With DFT-r2SCAN, we obtain for MgScRhO4 (No. 74) an isochoric heat capacity (50 K) of 10.5 J/(mol K), an isochoric heat capacity (100 K) of 39.2 J/(mol K), an isochoric heat capacity (200 K) of 96.6 J/(mol K), an isochoric heat capacity (298 K) of 128.8 J/(mol K), an isochoric heat capacity (600 K) of 161.0 J/(mol K) and an isochoric heat capacity (1000 K) of 169.4 J/(mol K).

With DFT-r2SCAN, we obtain for Y5Pt2O12 (C2/m) an isochoric heat capacity (50 K) of 48 J/(mol K), an isochoric heat capacity (100 K) of 144 J/(mol K), an isochoric heat capacity (200 K) of 294 J/(mol K), an isochoric heat capacity (298 K) of 370 J/(mol K), an isochoric heat capacity (600 K) of 443 J/(mol K) and an isochoric heat capacity (1000 K) of 462 J/(mol K).

Calculations on ScHf2Rh5 (No. 55) with DFT-r2SCAN yield an energy above hull of 18 meV/atom, a cohesive energy of 6.41 eV/atom, a states at Fermi level of 0.63 per eV per atom, an unenhanced Sommerfeld coefficient of 11.92 mJ/(mol K²), a density of 11.97 g/cm³ and a formation energy with spin-orbit coupling of -0.919 eV/atom.

Calculations on LaNiRuAs2 (No. 129) with DFT-r2SCAN yield an energy above hull of 0.0 meV/atom, a cohesive energy of 5.04 eV/atom, a states at Fermi level of 0.67 per eV per atom, an unenhanced Sommerfeld coefficient of 7.85 mJ/(mol K²) and a density of 8.46 g/cm³.

With DFT-r2SCAN, we obtain for Pt4Au5 (I4/mmm) an energy above hull of 41 meV/atom, a cohesive energy of 4.38 eV/atom, a states at Fermi level of 0.65 per eV per atom, an unenhanced Sommerfeld coefficient of 13.77 mJ/(mol K²), a density of 19.78 g/cm³ and a formation energy with spin-orbit coupling of 0.030 eV/atom.

Calculations on LaSc4Zn5 (No. 123) with DFT-r2SCAN yield an energy above hull of 19 meV/atom, a cohesive energy of 3.11 eV/atom, a states at Fermi level of 0.82 per eV per atom, an unenhanced Sommerfeld coefficient of 19.3 mJ/(mol K²) and a density of 5.40 g/cm³.

Calculations on Ti4GaC3 (No. 194) with r2SCAN, harmonic, at constant volume yield a harmonic heat capacity at 298 K by r2SCAN of 146.4 J/(mol K).

With PBEsol+DMFT, we obtain for LaY2TiO (P4/mmm) (on the lattice of LaY2ZrO) an electronic heat capacity coefficient γ of 19.925 mJ/(mol K²).

With a learned potential, quasi-harmonic to first order, at constant pressure, on a structure that the potential relaxed and DFT didn't, we obtain for BeSiN2 (No. 26) a heat capacity at constant pressure at 300 K by a learned potential of 50.0 J/(mol K).

Calculations on Ca2Rh2Sn (P4/mbm) with DFT-r2SCAN yield an energy above hull of 85 meV/atom, a cohesive energy of 4.24 eV/atom, a states at Fermi level of 0.67 per eV per atom, an unenhanced Sommerfeld coefficient of 7.95 mJ/(mol K²), a density of 6.25 g/cm³ and a formation energy with spin-orbit coupling of -0.579 eV/atom.

With DFT-r2SCAN, we obtain for Nb3VMn8 (No. 1) a cohesive energy of 4.15 eV/atom, a states at Fermi level of 0.81 per eV per atom, an unenhanced Sommerfeld coefficient of 22.8 mJ/(mol K²) and a density of 7.35 g/cm³.

With r2SCAN, quasi-harmonic to first order, at constant pressure, with the electrons' part, if any, we obtain for Nb3Ir (No. 223) a heat capacity at constant pressure at 300 K by r2SCAN of 96.4 J/(mol K).

Calculations on Ba4Mg3Ag2 (No. 12) with DFT-r2SCAN yield an energy above hull of 41 meV/atom, a cohesive energy of 2.24 eV/atom, a states at Fermi level of 0.76 per eV per atom, an unenhanced Sommerfeld coefficient of 16.20 mJ/(mol K²) and a density of 4.08 g/cm³.

With DFT-r2SCAN, we obtain for NbNi4Zn5 (No. 123) an energy above hull of 42 meV/atom, a cohesive energy of 3.45 eV/atom, a states at Fermi level of 0.51 per eV per atom, an unenhanced Sommerfeld coefficient of 12.0 mJ/(mol K²) and a density of 8.75 g/cm³.

With DFT-r2SCAN, we obtain for Ni3PdGe4 (No. 6) an energy above hull of 19 meV/atom, a cohesive energy of 4.48 eV/atom, a states at Fermi level of 0.30 per eV per atom, an unenhanced Sommerfeld coefficient of 5.60 mJ/(mol K²) and a density of 8.48 g/cm³.

With DFT-r2SCAN, we obtain for cubic Pm2O3 an isochoric heat capacity (50 K) of 19.0 J/(mol K), an isochoric heat capacity (100 K) of 47.5 J/(mol K), an isochoric heat capacity (200 K) of 87.0 J/(mol K), an isochoric heat capacity (298 K) of 104.0 J/(mol K), an isochoric heat capacity (600 K) of 119.0 J/(mol K) and an isochoric heat capacity (1000 K) of 122.5 J/(mol K).

With DFT-r2SCAN, we obtain for GdBiO4 (No. 14) an isochoric heat capacity (50 K) of 24.0 J/(mol K), an isochoric heat capacity (100 K) of 56.4 J/(mol K), an isochoric heat capacity (200 K) of 99.0 J/(mol K), an isochoric heat capacity (298 K) of 120.6 J/(mol K), an isochoric heat capacity (600 K) of 141.0 J/(mol K) and an isochoric heat capacity (1000 K) of 146.4 J/(mol K).

With DFT-r2SCAN, we obtain for Rb2LiPO4 (No. 36) a vibrational entropy (50 K) of 25.6 J/(mol K), a vibrational entropy (100 K) of 70.4 J/(mol K), a vibrational entropy (200 K) of 140.0 J/(mol K), a vibrational entropy (298 K) of 192.8 J/(mol K), a vibrational entropy (600 K) of 308.0 J/(mol K) and a vibrational entropy (1000 K) of 402.4 J/(mol K).

With r2SCAN+rVV10, we obtain for ordered Hf0.5Zr0.5Bi2 (No. 10) an energy above hull of 147 meV/atom, a cohesive energy of 3.96 eV/atom, a states at Fermi level of 0.36 per eV per atom, an unenhanced Sommerfeld coefficient of 2.55 mJ/(mol K²), a density of 10.7 g/cm³ and a formation energy with spin-orbit coupling of -0.138 eV/atom.

With DFT-r2SCAN, we obtain for VRhPd (No. 107) an energy above hull of 67 meV/atom, a cohesive energy of 5.04 eV/atom, a states at Fermi level of 0.72 per eV per atom, an unenhanced Sommerfeld coefficient of 5.07 mJ/(mol K²) and a density of 10.27 g/cm³.

Calculations on GaCr2Ti2S8 (No. 44) with DFT-r2SCAN yield an energy above hull of 0.0 meV/atom, a cohesive energy of 4.53 eV/atom, a states at Fermi level of 0.06 per eV per atom, an unenhanced Sommerfeld coefficient of 1.8 mJ/(mol K²) and a density of 3.56 g/cm³.

Calculations on La4Ce3YN8 (No. 166) with DFT-r2SCAN yield an isochoric heat capacity (50 K) of 82 J/(mol K), an isochoric heat capacity (100 K) of 210 J/(mol K), an isochoric heat capacity (200 K) of 326 J/(mol K), an isochoric heat capacity (298 K) of 363 J/(mol K), an isochoric heat capacity (600 K) of 389 J/(mol K) and an isochoric heat capacity (1000 K) of 395 J/(mol K).

Calculations on Co2Ni2Cu (No. 164) with PBEsol+DMFT yield an electronic heat capacity coefficient γ of 56.25 mJ/(mol K²).

With a learned potential, quasi-harmonic to first order, at constant pressure, without any electrons' part, on a structure that the potential relaxed and DFT didn't, we obtain for Sc3O (P-3m1) a heat capacity at constant pressure at 300 K by a learned potential of 89.2 J/(mol K).

With DFT-r2SCAN, we obtain for Y3NiIn5 (No. 189) an energy above hull of 0.0 meV/atom, a cohesive energy of 3.83 eV/atom, a states at Fermi level of 0.29 per eV per atom, an unenhanced Sommerfeld coefficient of 6.03 mJ/(mol K²) and a density of 7.07 g/cm³.

Calculations on HfAl8 (I4/mmm) with DFT-r2SCAN yield an energy above hull of 102 meV/atom, a cohesive energy of 3.99 eV/atom, a states at Fermi level of 0.48 per eV per atom, an unenhanced Sommerfeld coefficient of 10.17 mJ/(mol K²), a density of 4.39 g/cm³ and a formation energy with spin-orbit coupling of -0.093 eV/atom.

Calculations on half-Heusler TiCoSb with DFT-r2SCAN yield a vibrational entropy (50 K) of 4.5 J/(mol K), a vibrational entropy (100 K) of 21.0 J/(mol K), a vibrational entropy (200 K) of 56.1 J/(mol K), a vibrational entropy (298 K) of 81.9 J/(mol K), a vibrational entropy (600 K) of 131.7 J/(mol K) and a vibrational entropy (1000 K) of 169.5 J/(mol K).

With DFT-r2SCAN, we obtain for BaScGa (No. 129) an energy above hull of 14 meV/atom, a cohesive energy of 3.42 eV/atom, a states at Fermi level of 0.16 per eV per atom, an unenhanced Sommerfeld coefficient of 1.11 mJ/(mol K²) and a density of 4.52 g/cm³.

With r2SCAN+rVV10, we obtain for C2H7N4SBr (P-1) a vibrational entropy (50 K) of 33 J/(mol K), a vibrational entropy (100 K) of 80 J/(mol K), a vibrational entropy (200 K) of 152 J/(mol K), a vibrational entropy (298 K) of 210 J/(mol K), a vibrational entropy (600 K) of 354 J/(mol K) and a vibrational entropy (1000 K) of 491 J/(mol K).

Calculations on Ba5Mg (No. 12) with DFT-r2SCAN yield an energy above hull of 7 meV/atom, a cohesive energy of 2.00 eV/atom, a states at Fermi level of 0.94 per eV per atom, an unenhanced Sommerfeld coefficient of 13.32 mJ/(mol K²) and a density of 3.34 g/cm³.

With DFT-r2SCAN, we obtain for TlPdPu2S4 (No. 63) an energy above hull of 56 meV/atom, a cohesive energy of 4.54 eV/atom, a states at Fermi level of 0.66 per eV per atom, an unenhanced Sommerfeld coefficient of 12.48 mJ/(mol K²), a density of 7.98 g/cm³ and a formation energy with spin-orbit coupling of -1.444 eV/atom.

Calculations on BaSrCaTcO6 (I-4) with PBEsol+DMFT yield an electronic heat capacity coefficient γ of 31.00 mJ/(mol K²).